Computed values

1. triclinic GdCuW2O8 in P-1, #2: DFT-r2SCAN theoretical band-gap energy 1.54 eV
2. Al5AsSb4 in R3m, -2.4% biaxial strain in the (0001) plane: HSE03 theoretical band-gap energy 1.03 eV
3. Ba2Cd2O2TeS in P3m1: DFT-HSE06 theoretical band-gap energy 1.53 eV
4. tetragonal NaSc4F12 in I4/mmm, #139: DFT-HSE06 theoretical band-gap energy 0.00 eV